Calculated properties

According to PBEsol, Sn$_2$GeN$_4$ [P2$_1$/m, monoclinic] has a unit cell volume of 212.3 Å³ and a number of formula units Z of 2.
According to MACE-MPA-0 (machine-learned potential), AlPt$_4$Ti$_5$ [P4/mmm, tetragonal] has a unit cell volume of 159.1 Å³ and a number of formula units Z of 1.
According to r2SCAN, TaGaO$_4$ [Cmmm, orthorhombic] has a unit cell volume of 130.5 Å³ and a number of formula units Z of 2.
At the PBEsol level, HfZrC2 [R-3m] shows a unit cell volume (hexagonal axes) of 149.9 Å³ and a number of formula units Z of 3.
According to r2SCAN, AlTi$_2$ [P6$_3$/mmc, hexagonal] has a unit cell volume (6 atoms) of 98.70 Å³.
At the r2SCAN level, MgScY$_2$ [P4mm, tetragonal] shows a unit cell volume of 114.2 Å³ and a number of formula units Z of 1.
According to HISS, Al2W5 [R-3m] has a unit cell volume (hexagonal axes) of 325.2 Å³ and a number of atoms in the cell of 21.
According to LDA, ordered Cd$_2$Sn$_{0.25}$Si$_{0.25}$Ge$_{0.5}$ [I4/mmm, tetragonal] has a unit cell volume (24 atoms) of 535.4 Å³.